Computed values

At the r2SCAN meta-GGA level, Pb2(BO3)Br in P321, no. 150 shows a rms displacement at 298 K (Pb, c) of 0.123 Å, a rms displacement at 298 K (Pb, perpendicular to c) of 0.114 Å, a rms displacement at 298 K (B, c) of 0.136 Å, a rms displacement at 298 K (B, perpendicular to c) of 0.099 Å, a rms displacement at 298 K (O, c) of 0.163 Å and a rms displacement at 298 K (O, perpendicular to c) of 0.117 Å.

At the r2SCAN meta-GGA level, Ag4ZnF6 in P4/mnc, no. 128 shows a field gradient Vzz (Ag) of -4.18 ×10²¹ V/m², a field gradient's asymmetry (Ag) of 0.54, a field gradient Vzz (Zn) of -3.37 ×10²¹ V/m², a field gradient's asymmetry (Zn) of 0.00, a quadrupole coupling size (Zn) of 9.95 MHz and a highest NQR line (Zn) of 2.99 MHz.

According to SevenNet-0 (machine-learned potential), Sr2Bi2Se7 in Imma has a formation energy of -0.79 eV/atom.

According to Boltzmann equation in the hybrid HSE06, Nd2MgSnO6 in P21/c, no. 14 has a share of the lattice thermal conductivity that is tunnelling between modes at 300 K by the Boltzmann equation in HSE06 of 7.98 %, a ratio of the best direction's lattice thermal conductivity to the worst's at 300 K by the Boltzmann equation in HSE06 of 1.16, a lattice thermal conductivity in HSE06 at 300 K in the worst direction of 4.41 W/(m K), a mean width of the phonons, as a share of their frequency, at 300 K by the Boltzmann equation in HSE06 of 2.43 % and a mean lattice thermal conductivity at 300 K by the Boltzmann equation in HSE06 of 4.77 W/(m K).